DFT results

[MACE-MPA-0 (machine-learned potential)] BaCrF6 (space group Fm-3m): volume of the unit cell (Z = 4) = 743.9 Å³
[SevenNet-l3i5+D3(BJ) (machine-learned potential)] Zr2SiGeO8 (space group I-4m2, no. 119): volume of the unit cell = 278.1 Å³, number of formula units Z = 2
[HSE06] NiCu3Te2Se2 (space group Cmm2, no. 35): volume of the unit cell (Z = 2) = 383.7 Å³, volume per atom = 23.98 Å³
[r²SCANh] HfHgAg2STe3 (space group Cm, no. 8): volume of the unit cell = 499.5 Å³, number of formula units Z = 2